formula; space group; system; theory; remark; result
SrFePO4F2; P21/c; temperature: 300, mass of: Sr, mass: 137.3; Boltzmann equation in r2SCAN+U, with Sr's mass set to 137.3; without scattering by spins; "lattice thermal conductivity along b at 300 K by the Boltzmann equation in r2SCAN+U, with one element's mass changed 0.73 W/(m K); lattice thermal conductivity along c at 300 K by the Boltzmann equation in r2SCAN+U, with one element's mass changed 1.50 W/(m K)"
MnCsP6O18; P-1; -; r2SCAN+U; -; "effective density of valence states at 300 K 8e+20 per cm³; distance to the next valence band of its spin 0.00 eV; distance to the valence top of the other spin 0.17 eV"
C10H10CuN6O6; P-1; -; r2SCAN + spin-orbit coupling; -; "orbital moments (spins along [−0.62 1 0.37], Cu) 0.021 μB; orbital moments (spins along [−0.05 −0.81 1], Cu) 0.023 μB"
Ba6PoO8; Fm-3m; -; r2SCAN meta-GGA; -; distance to the next valence band 0.76 eV